- bcc molybdenum: AM05 unit cell volume (2 atoms) 30.58 Å³